First-principles data

Calculations on CrTiHfN3 (I4mm) with PBEsol yield a conventional cell volume of 119.3 Å³, a number of atoms in the cell of 12 and a volume per atom of 9.939 Å³. Calculations on HfPt3Se5Te3 (P3m1) with rev-vdW-DF2 yield a unit-cell volume (Z = 1) of 279.2 Å³. Calculations on Ti2MnVPt4 (Cmmm) with HISS yield a volume of the conventional unit cell of 241.6 Å³ and a number of formula units Z of 2. Calculations on TiMo3SSe7 (Pm) with r²SCAN+D3(BJ) yield a conventional cell volume of 245.3 Å³ and a number of atoms in the cell of 12. Calculations on ThVB4 (Cmmm) with PBE yield a unit cell volume of 262.6 Å³, a number of formula units Z of 4 and a volume per atom of 10.94 Å³. Calculations on ordered Si0.1Ge0.9 (Imm2) with GFN1-xTB (tight binding) yield a conventional cell volume of 482.3 Å³ and a number of atoms in the cell of 20. Calculations on delta′-niobium nitride (P6_3/mmc) with HSE06 yield a unit cell volume of 41.80 Å³ and a number of atoms in the cell of 4. With PBE+U, we obtain for KBe3CoF9 (P-6c2) a unit cell volume (Z = 2) of 378.0 Å³. Calculations on Hf3SnC (Cmcm) with PBEsol yield a conventional cell volume of 356.0 Å³, a number of formula units Z of 4 and a volume per atom of 17.80 Å³. With r²SCAN+rVV10, we obtain for TiTa4Nb4 (I4/mmm) a cell volume (Z = 2) of 319.7 Å³. With PET-OMAD-S (machine-learned potential), we obtain for In2AlPAs2 (P3m1) a unit cell volume (6 atoms) of 152.8 Å³. With r²SCAN+rVV10, we obtain for Sm16RuZn7Sb32 (I-42m) a volume of the conventional unit cell of 2977 Å³, a number of atoms in the cell of 112 and a volume per atom of 26.58 Å³. Calculations on Ti10Mn8FeRu (I4/mmm) with r2SCAN (remark: doubtful) yield a unit cell volume of 549.5 Å³ and a number of atoms in the cell of 40. Calculations on GdPt2 (Fd-3m) with AM05 yield a unit cell volume of 440.2 Å³ and a number of formula units Z of 8. Calculations on thortveitite-type In2Ge2O7 (C2/m) with SevenNet-l3i5+D3(BJ) (machine-learned potential) yield a cell volume V of 291.8 Å³, a number of formula units Z of 2 and a volume per atom of 13.26 Å³. Calculations on CuGa15Si16O48 (Cm) with r2SCAN yield a unit-cell volume (Z = 2) of 1827 Å³.